First-principles data

r2SCAN run on La2Cu2SbP in P-6m2 finished: volume = 22.5 Å³/atom
r2SCAN run on hexagonal La₅Pb₃ (0001) in P6₃/mcm, terminated by a half layer of La over La₃Pb₃ finished: tensile surface stress averaged over directions = 0.3 N/m
LDA run on monoclinic Tl₂Cu₂HfSe₄ (010) in C2/m, d_slab = 7.7 Å finished: surface electron affinity = 4.28 eV
r2SCAN and r2SCAN+rVV10 run on MgHgSeS in R3m finished: electronic permittivity = 6.60, ionic permittivity = 5.76, refractive index = 2.57, birefringence = 0.195, reflectance below the gap = 0.193, electronic polarisability = 16.0 Å³ per formula unit
r2SCAN run on tetragonal Ba₄BiAsO in I4mm (remark: signs depend on the cell's orientation) finished: second-harmonic coefficient (d33) = 43.8 pm/V, second-harmonic coefficient (d31) = -16.9 pm/V
r2SCAN run on orthorhombic Mg₅Ga₂ in Ibam finished: elastic constant (C44) = 31.6 GPa, elastic constant (C55) = 35.9 GPa, elastic constant (C66) = 19.8 GPa
PET-MAD-S 1.6 (machine-learned potential) run on CsK3S2 in P-4m2 finished: elastic constant C44 = 3.66 GPa, Poisson's ratio (Hill average) = 0.347, longitudinal speed of sound in a polycrystal = 3.378 km/s, transverse speed of sound in a polycrystal = 1.634 km/s, elastic Debye temperature = 164.4 K
r2SCANh run on trigonal Pb₄Zn₂S₃Te₃ in P3m1, at p = 3 GPa finished: calculated smallest direct gap = 1.377 eV
r2SCAN+rVV10 run on tetragonal Cs₂SeI₂Br₄ in I4/mmm finished: electron mass (along c) = 0.031 m_e
r2SCAN with spin–orbit coupling run on tetragonal Cu₂ZnGeTe₄ in I4̄ (remark: The undoped crystal's own electrons and holes change the coefficient by 10 μV/K or more up to 10²⁰ per cm³ at 300 K, up to 10²⁰ at 600 K and up to 10²⁰ at 900 K, and the second set's often at heavier doping and lower temperature too. Those values, of which some even have their sign reversed, hang on the overlap, and on giving electrons and holes the same relaxation time. r2SCAN can close a real gap. HSE06 gives these bands a gap of 0.37 eV) finished: undoped conductivity over relaxation time (a, 300 K) = 3.7 ×10¹⁸ per Ω m s, undoped conductivity over relaxation time (a, 600 K) = 6.2 ×10¹⁸ per Ω m s, undoped conductivity over relaxation time (a, 900 K) = 9.6 ×10¹⁸ per Ω m s, undoped conductivity over relaxation time (c, 300 K) = 3.5 ×10¹⁸ per Ω m s, undoped conductivity over relaxation time (c, 600 K) = 5.6 ×10¹⁸ per Ω m s, undoped conductivity over relaxation time (c, 900 K) = 8.1 ×10¹⁸ per Ω m s
r2SCAN+rVV10 with HSE06 band edges run on monoclinic Al₂Se₃ in Cc, hydrogen interstitial defect finished: transition level above valence band (+1/-1) = 1.51 eV, transition level below conduction band (+1/-1) = 1.46 eV
r2SCAN run on Si2GeSn in Pmm2, As substituting for Sn (next to 2 Ge and 2 Sn), 1 in 8 finished: density of states within about 0.4 eV of the Fermi level = 0.155 states/eV per atom